Computed values

Task: estimate the WC result for B2 HfCo (remark: not the ground state).
Answer: total spin moment 0.44 μB/formula unit